* Rh6In2N (space group Fm-3m): r2SCAN meta-GGA hull distance 10 meV atom⁻¹, cohesive energy Ec 4.91 eV per atom, DOS at EF 0.72 per eV per atom, bare Sommerfeld coefficient 15.30 mJ/(mol K²), mass density 11.21 g cm⁻³
* FrCu2F6 (space group I41/amd): r2SCAN meta-GGA hull distance 0.0 meV atom⁻¹, DOS at EF 0.11 per eV per atom, bare Sommerfeld coefficient 2.34 mJ/(mol K²), mass density 5.72 g cm⁻³, formation energy with SOC -2.126 eV per atom
* LaFeGa2 (space group Cmcm): r2SCAN meta-GGA hull distance 247 meV atom⁻¹, cohesive energy Ec 3.94 eV per atom, DOS at EF 0.51 per eV per atom, bare Sommerfeld coefficient 4.80 mJ/(mol K²), mass density 6.82 g cm⁻³
* La3Pd4In2 (space group C2/m): r2SCAN meta-GGA hull distance 53 meV atom⁻¹, cohesive energy Ec 4.49 eV per atom, DOS at EF 0.63 per eV per atom, bare Sommerfeld coefficient 13.41 mJ/(mol K²), mass density 8.29 g cm⁻³
* Gd2Fe17N3 (space group R-3m): r2SCAN meta-GGA hull distance 92 meV atom⁻¹, cohesive energy Ec 4.89 eV per atom, DOS at EF 0.40 per eV per atom, bare Sommerfeld coefficient 20.7 mJ/(mol K²), mass density 7.85 g cm⁻³
* Am2MoN4 (space group Fddd): r2SCAN meta-GGA hull distance 0.0 meV atom⁻¹, cohesive energy Ec 5.23 eV per atom, DOS at EF 0.53 per eV per atom, bare Sommerfeld coefficient 8.75 mJ/(mol K²), mass density 9.81 g cm⁻³, formation energy with SOC -1.083 eV per atom
* Ti2Ta2NbC5 (space group R3m): r2SCAN meta-GGA hull distance 40 meV atom⁻¹, cohesive energy Ec 7.79 eV per atom, DOS at EF 0.29 per eV per atom, bare Sommerfeld coefficient 6.8 mJ/(mol K²), mass density 9.41 g cm⁻³, formation energy with SOC -0.810 eV per atom
* BaAgAu4Sn2 (space group R-3m): r2SCAN meta-GGA hull distance 86 meV atom⁻¹, cohesive energy Ec 3.48 eV per atom, DOS at EF 0.24 per eV per atom, bare Sommerfeld coefficient 4.56 mJ/(mol K²), mass density 11.14 g cm⁻³, formation energy with SOC -0.332 eV per atom
* TiNbSn (space group Cmcm): r2SCAN meta-GGA hull distance 11 meV atom⁻¹, cohesive energy Ec 5.11 eV per atom, DOS at EF 0.50 per eV per atom, bare Sommerfeld coefficient 3.54 mJ/(mol K²), mass density 7.69 g cm⁻³, formation energy with SOC -0.318 eV per atom
* Ti3Fe8Pt (space group P3m1): r2SCAN meta-GGA hull distance 55 meV atom⁻¹, cohesive energy Ec 4.98 eV per atom, DOS at EF 0.74 per eV per atom, bare Sommerfeld coefficient 21.0 mJ/(mol K²), mass density 8.27 g cm⁻³, formation energy with SOC -0.221 eV per atom
* K2Ir3O9 (space group I23): r2SCAN meta-GGA hull distance 0.0 meV atom⁻¹, cohesive energy Ec 4.58 eV per atom, DOS at EF 0.23 per eV per atom, bare Sommerfeld coefficient 7.6 mJ/(mol K²), mass density 6.41 g cm⁻³, formation energy with SOC -1.127 eV per atom
* Ca2AgAu4Al3 (space group P-4m2): r2SCAN meta-GGA hull distance 53 meV atom⁻¹, cohesive energy Ec 3.74 eV per atom, DOS at EF 0.41 per eV per atom, bare Sommerfeld coefficient 9.7 mJ/(mol K²), mass density 8.50 g cm⁻³, formation energy with SOC -0.610 eV per atom
* TiPdSb (space group F-43m): r2SCAN meta-GGA hull distance 82 meV atom⁻¹, cohesive energy Ec 4.34 eV per atom, DOS at EF 0.74 per eV per atom, bare Sommerfeld coefficient 5.25 mJ/(mol K²), mass density 7.60 g cm⁻³, formation energy with SOC -0.559 eV per atom
* BaLaNi2Ge4 (space group Amm2): r2SCAN meta-GGA hull distance 55 meV atom⁻¹, cohesive energy Ec 4.48 eV per atom, DOS at EF 0.47 per eV per atom, bare Sommerfeld coefficient 8.88 mJ/(mol K²), mass density 6.94 g cm⁻³
* CaGaSb (space group Cmcm): r2SCAN+rVV10 hull distance 0.0 meV atom⁻¹, cohesive energy Ec 3.47 eV per atom, DOS at EF 0.08 per eV per atom, bare Sommerfeld coefficient 0.60 mJ/(mol K²), mass density 4.72 g cm⁻³, formation energy with SOC -0.791 eV per atom
* ScPdAl4 (space group Cmcm): r2SCAN meta-GGA hull distance 80 meV atom⁻¹, cohesive energy Ec 4.32 eV per atom, DOS at EF 0.28 per eV per atom, bare Sommerfeld coefficient 4.02 mJ/(mol K²), mass density 4.17 g cm⁻³
* CeTm4N5 (space group I4/m): r2SCAN meta-GGA hull distance 33 meV atom⁻¹, DOS at EF 0.46 per eV per atom, bare Sommerfeld coefficient 10.8 mJ/(mol K²), mass density 10.39 g cm⁻³, total magnetic moment without the Tm 4f contribution 0.40 μB per formula unit
* TiPd4Au5 (space group P-1): r2SCAN meta-GGA hull distance 36 meV atom⁻¹, cohesive energy Ec 4.10 eV per atom, DOS at EF 0.50 per eV per atom, bare Sommerfeld coefficient 11.7 mJ/(mol K²), mass density 14.97 g cm⁻³, formation energy with SOC -0.294 eV per atom
* HfV2B6 (space group P6/mmm): r2SCAN meta-GGA hull distance 72 meV atom⁻¹, cohesive energy Ec 6.67 eV per atom, DOS at EF 0.33 per eV per atom, bare Sommerfeld coefficient 7.11 mJ/(mol K²), mass density 7.47 g cm⁻³, formation energy with SOC -0.801 eV per atom
* Ta3CoB7 (space group Cmcm): r2SCAN meta-GGA hull distance 79 meV atom⁻¹, cohesive energy Ec 7.13 eV per atom, DOS at EF 0.34 per eV per atom, bare Sommerfeld coefficient 8.8 mJ/(mol K²), mass density 11.43 g cm⁻³, formation energy with SOC -0.591 eV per atom
* Ho2Ti3Si4 (space group P41212): r2SCAN meta-GGA hull distance 0.0 meV atom⁻¹, DOS at EF 0.61 per eV per atom, bare Sommerfeld coefficient 12.96 mJ/(mol K²), mass density 6.11 g cm⁻³, μ_net without 4f moments 1.3 μB per formula unit
* SrZn2Al6 (space group P4/mmm): r2SCAN meta-GGA hull distance 63 meV atom⁻¹, cohesive energy Ec 3.05 eV per atom, DOS at EF 0.43 per eV per atom, bare Sommerfeld coefficient 9.09 mJ/(mol K²), mass density 3.81 g cm⁻³
* Ti3Te4Se2 (space group P3m1): r2SCAN+rVV10 hull distance 4 meV atom⁻¹, cohesive energy Ec 4.34 eV per atom, DOS at EF 0.34 per eV per atom, bare Sommerfeld coefficient 7.29 mJ/(mol K²), mass density 5.83 g cm⁻³, formation energy with SOC -0.987 eV per atom
* AgMn2Se4 (space group P2/m): r2SCAN meta-GGA hull distance 21 meV atom⁻¹, cohesive energy Ec 3.35 eV per atom, DOS at EF 0.31 per eV per atom, bare Sommerfeld coefficient 5.11 mJ/(mol K²), mass density 5.81 g cm⁻³